{"formula": "AlNb₂", "sg": "No. 139", "xc": "OFR2", "heat of formation [eV per atom]": -0.18}
{"formula": "CdHg2Te3", "sg": "Cmc21", "xc": "HSE", "heat of formation [eV per atom]": -0.37}
{"formula": "PdCaO₃", "sg": "No. 62", "xc": "r²SCAN", "heat of formation [eV per atom]": -1.65}
{"formula": "YHBr2", "sg": "P63/mmc", "xc": "PET-OMAD-S+D3(BJ) (machine-learned potential)", "heat of formation [eV per atom]": -1.82}
{"formula": "Ba2SmCu3O7", "sg": "Pmmm", "xc": "r²SCAN", "heat of formation [eV per atom]": -2.04}
{"formula": "Ru₃MnHf₄", "sg": "No. 123", "xc": "r²SCAN", "heat of formation [eV per atom]": -0.65}
{"formula": "Al₂GaIn₃P₆", "sg": "No. 25", "xc": "GGA-PBEsol", "heat of formation [eV per atom]": -0.34}
{"formula": "Np2O5", "sg": "P2/c", "xc": "r2SCAN+U", "heat of formation [eV per atom]": -3.23, "experimental value": "formation enthalpy -2162.7 kJ/mol (single crystal, 298.15 K)"}
{"formula": "EuO2", "sg": "C2/m", "xc": "r²SCAN", "heat of formation [eV per atom]": -2.65}
{"formula": "MoRb₂CsF₆", "sg": "No. 14", "xc": "r2SCAN+U", "heat of formation [eV per atom]": -2.97}
{"formula": "NaLaO(SO4)", "sg": "P21/c", "xc": "r²SCAN", "heat of formation [eV per atom]": -2.49}
{"formula": "InAu₄Mn", "sg": "No. 123", "xc": "r²SCAN", "heat of formation [eV per atom]": -0.21}